Calculations on the point defect O_{i} in Co7O2(AsO6)(AsO4) in Imma with r2SCAN+U yield an E_bind (single O interstitial) of -1.25 eV, a change in cell volume induced by one extra oxygen atom of 8.3 Å^3, a change in total magnetization of the cell upon insertion of one O atom of 0.00 Bohr magnetons and a magnitude of ΔV on incorporation of one O atom of 8.31 Å^3.